DFT results

According to r²SCAN, Ho4Rh7Ge6 in Im-3m has a DOS at EF of 0.50 per eV per atom.